Calculated properties

According to AMSET without the carriers' screening of phonons (r²SCAN's bands fitted to HSE06's, with spin-orbit coupling), YBiTe$_3$ (space group R$\bar{3}$m, rhombohedral) (temperature: 600, bands: hse06, carriers: holes, doping: 19) has an AMSET-predicted Seebeck coefficient α at n$_h$ = 10¹⁹ cm⁻³ and T = 600 K of 100 μV/K, an AMSET-calculated p-type power factor maximized over carrier concentration at 600 K of 5.5 μW/(cm K²), a (S²σ)_max for hole doping along the highest-PF axis (AMSET, T = 600 K) of 8.2 μW/(cm K²), an AMSET peak σS² along the most favorable axis divided by σS² along the least favorable axis at equal p-type doping and 600 K of 19.6 and a ZT_max (p-type, T = 600 K, κ$_{ph}$ assumed) of 0.28.